Computed values

Within r²SCAN+SOC, anti-La2O3-type Mg3Sb2 (remark: The undoped crystal's own electrons and holes change the coefficient by 10 μV/K or more up to 10¹⁸ per cm³ at 600 K and up to 10¹⁹ at 900 K, and the second set's often at heavier doping and lower temperature too. Those values, of which some even have their sign reversed, hang on the gap, and on giving electrons and holes the same relaxation time. r2SCAN usually makes a gap too narrow. HSE06 gives these bands a gap of 0.48 eV) is found to have a undoped Seebeck coefficient (a, 300 K) of -610 μV/K, a undoped Seebeck coefficient (a, 600 K) of -412 μV/K, a undoped Seebeck coefficient (a, 900 K) of -330 μV/K, a undoped Seebeck coefficient (c, 300 K) of 228 μV/K, a undoped Seebeck coefficient (c, 600 K) of 73 μV/K and a undoped Seebeck coefficient (c, 900 K) of 24 μV/K.
GaCdAgTe3 (Cm) was studied in HSE06+SOC, where its undoped Seebeck coefficient (best conducting, 300 K) equals -181 μV/K, its undoped Seebeck coefficient (best conducting, 600 K) equals -119 μV/K, its undoped Seebeck coefficient (best conducting, 900 K) equals -110 μV/K, its undoped Seebeck coefficient (second, 300 K) equals -713 μV/K, its undoped Seebeck coefficient (second, 600 K) equals -370 μV/K and its undoped Seebeck coefficient (second, 900 K) equals -238 μV/K.
Pt2PdMgB (P4/mmm) was studied in DFT-r2SCAN, where its plasma frequency equals 4.32 eV, its rms Fermi velocity equals 4.57 ×10⁵ m/s, its resistivity times mean free path equals 14.1 ×10⁻¹⁶ Ω m², its lowest plasma frequency equals 4.15 eV, its highest plasma frequency equals 4.64 eV and its resistivity times mean free path along best axis equals 13.0 ×10⁻¹⁶ Ω m².
SrGeSe3 (C2/m) was studied in r²SCAN+rVV10, where its mean Bader charge (Sr) equals 1.56 e, its mean Bader charge (Ge) equals 1.05 e and its mean Bader charge (Se) equals -0.87 e.